DFT results

| compound | space group | case | functional | remark | result |
|---|---|---|---|---|---|
| tetragonal Ca$_{3}$AgIn$_{2}$ intermetallic | P4/mmm | (110) slab, 5.2 Å film | vdW-DF3-opt2 | doubtful | density of states within about 0.2 eV of the Fermi level 0.634 states/eV per atom |
| tetragonal MnFe$_{2}$MgN (manganese iron magnesium nitride) | P4/mmm | +2% biaxial strain in the (001) plane | r²SCAN | doubtful: it relaxed to a cell whose proportions differ from the given one's by over 8% | density of states within about 0.2 eV of the Fermi level 0.537 states/eV per atom; spin polarisation near the Fermi level -78.98 %; largest spin moment on one atom 3.261 μB; orbital moment of the most magnetic element 0.039 μB; energy relative to the unstrained cell 10.79 meV/atom; mean in-plane stress, positive in tension 6.551 GPa |
| hexagonal PtSn | - | -0.75% biaxial strain in the (0001) plane | HISS | - | density of states within about 0.2 eV of the Fermi level 0.280 states/eV per atom; mean Fermi velocity 13.43 10⁵ m/s; energy relative to the unstrained cell 2.156 meV/atom; mean in-plane stress, positive in tension -2.128 GPa |
| monoclinic Ge$_{2}$SnTe$_{4}$ | C2/m | -2.4% biaxial strain in the (001) plane | GGA-PBEsol | - | density of states within about 0.2 eV of the Fermi level 0.370 states/eV per atom; energy relative to the unstrained cell 7.659 meV/atom; mean in-plane stress, positive in tension -1.723 GPa |